According to SevenNet-0 (machine-learned potential), MnNbP$_2$ (space group P-3m1) has a unit cell volume of 59.73 Å³ and a number of atoms in the cell of 4. According to r²SCAN, CaY$_3$Se$_4$ (space group I4/mmm) has a unit cell volume of 387.7 Å³, a number of formula units Z of 2 and a volume per atom of 24.23 Å³. According to r2SCAN+D3(BJ)-ATM, C7H6ClN3O4S2 (space group P1) (remark: doubtful: the cell isn't fully relaxed) has a unit cell volume (Z = 1) of 259.9 Å³. According to OFR2, ordered MgSiP$_{0.5}$Sb$_{0.5}$As (space group C2) has a unit cell volume of 383.1 Å³ and a number of atoms in the cell of 16.